Computed values

## RuOs2O6 in P42/mnm, (110) slab
r2SCAN results
work function: 5.37 eV

## KTi6Ru6Al2Bi2 in P-4m2
r2SCAN results
volume: 18.3 Å³ per atom